Simulation summary

SnBa3S (Pnma) by DFT (r2SCAN) -> rigidity modulus 14 GPa, Young's modulus 36 GPa